DFT results

r2SCAN gives CPaSi₂V₂ (P4/mmm, tetragonal) a volume of the conventional unit cell (6 atoms) of 85.62 Å³.
r2SCAN+D3(BJ)-ATM gives AgAu₄Cu₃Sn₄ (C2/m, monoclinic) a cell volume of 443.2 Å³ and a number of formula units Z of 2.